First-principles data

According to r²SCAN+U, Fe2RhO6 in P42/mnm, tetragonal has a product of resistivity and electron mean free path along the least favourable axis of 88.9 ×10⁻¹⁶ Ω m² and a degree of spin polarization of the current of 100 %.
At the r²SCAN+rVV10 with HSE06 band edges level, N on Se's site in Sr4SeS3 in C2/m (in the growth that favours it most) shows a formation energy ΔE_f with the Fermi level at the center of the bandgap of 1.46 eV.
According to DFT-r2SCAN, Pd6In2Bi in P-62m, hexagonal has a Fermi-level DOS including spin-orbit effects of 0.36 per eV per atom.
At the DFT-r2SCAN level, CuScS2 in P3m1, trigonal shows an avg. on-site spring constant k of Cu of 64 N/m, an avg. on-site spring constant k of Sc of 123 N/m and an avg. on-site spring constant k of S of 139 N/m.
According to DD-r²SCANH with spin-orbit coupling, MgHg2Se2S in Cmc21, orthorhombic has a computed VBM–CBM gap of 1.4 eV.
According to DFT-HSE06, Ba3Al4O9 in P-1, triclinic has an ε_∞ of 2.85, a refractive index of 1.69, a birefringence Δn of 0.013, an electronic zero-frequency reflectivity R(0) of 0.066 and an electronic polarizability of 23.2 Å³ per formula unit.
According to DFT-r2SCAN, Mg6PtAg2 in P-3m1 (remark: metallic, and in good metals electrons carry most of the heat) has a K/G of 2.24, a speed of sound (longitudinal) of 4.19 km s⁻¹, a transverse elastic wave velocity v_t of 2.21 km s⁻¹, a mean sound speed of 2.47 km s⁻¹, a T_Debye of 278 K and a minimum lattice thermal conductivity κ_min of 0.68 W/mK.
According to r²SCAN+rVV10 shifted to the HSE06 gap, C13H14O5 in P21 has a direct absorption onset at α = 1 μm⁻¹ of 5.44 eV, a computed absorption edge offset above E_g of 0.15 eV, a direct absorption onset at α = 10 μm⁻¹ of 5.88 eV, an α_direct at λ = 589 nm of 0.00 per μm and a photovoltaic efficiency limit of a 0.5 μm film from direct optical transitions of 0.0 %.
At the B1WC level, ordered Sn0.5Ge0.5O2 in Cmmm, orthorhombic shows a computed lowest direct bandgap of 2.611 eV.
According to r²SCAN+rVV10, cubic CuBr (110) on a tetragonal ZnSnAs2 (110) substrate (remark: not checked against measurements) has a barrier height for holes going from CuBr to ZnSnAs2 of 0.16 eV and a barrier height for electrons going from ZnSnAs2 to CuBr of 0.75 eV.
At the MN15-L level, RbAuF6 in R-3, rhombohedral shows a computed lowest direct bandgap of 3.396 eV.
According to DFT-r2SCAN, CaAl2Si2O7(OH)2·H2O in Pnma has a 3p orbital population per Al atom (occupied states) of 0.7, a centroid of the occupied Al 3p PDOS (E_VBM = 0) of -4.13 eV, a 1s orbital population per H atom (occupied states) of 0.4, a centroid of the occupied H 1s PDOS (E_VBM = 0) of -6.55 eV, a 3p orbital population per Si atom (occupied states) of 0.9 and a centroid of the occupied Si 3p PDOS (E_VBM = 0) of -4.33 eV.
According to r²SCAN with spin–orbit coupling, electron carriers in ordered In2.5Ga0.5F4 in I-4, tetragonal has a (S²σ/τ)_max at T = 300 K of 11 ×10¹⁰ W/(m K² s), a (S²σ/τ)_max at T = 600 K of 24 ×10¹⁰ W/(m K² s) and a (S²σ/τ)_max at T = 900 K of 28 ×10¹⁰ W/(m K² s).
According to r²SCAN+rVV10, cubic RuAl (110)/tetragonal AlInP2 (112) [zincblende (110)] (remark: this method failed a lab check: work of separation) has a work of separation of 2.36 J m-2.
According to HSE06 with spin–orbit coupling, electrons in K2SrCdSb2 in Pmc21 has a Seebeck coefficient (1e+18 cm⁻³ doping, 600 K) of -340 uV/K, a Seebeck coefficient (1e+19 cm⁻³ doping, 600 K) of -164 uV/K and a Seebeck coefficient (1e+20 cm⁻³ doping, 600 K) of -66 uV/K.
At the DFT-r2SCAN level, MnNiGe in P-62m shows a mass per unit volume of 7.79 g/cm³, an energy relative to competing phases of -77 meV/atom, a crystal binding energy relative to isolated atoms of 4.25 eV atom⁻¹ and a total DOS at the Fermi energy of 0.47 per eV per atom.